According to r2SCAN meta-GGA, SrNiPdGa (R3m) has a free-carrier plasma energy without interband screening of 5.32 eV, a lowest bare plasma energy over all polarisations of 2.26 eV, a lowest plasmon energy of 10.85 eV, a −ε′/ε″ (633 nm) of 0.49, a fraction of incident sunlight absorbed by an opaque specimen of 38 % and a visible light transmission (VLT) through a 10 nm film of 39 %.
According to r2SCAN meta-GGA, PdCuZn6 (C2/m) has a free-carrier plasma energy without interband screening of 7.54 eV, a lowest bare plasma energy over all polarisations of 6.73 eV, a lowest plasmon energy of 12.88 eV, a −ε′/ε″ (633 nm) of 0.74, a fraction of incident sunlight absorbed by an opaque specimen of 27 % and a visible light transmission (VLT) through a 10 nm film of 23 %.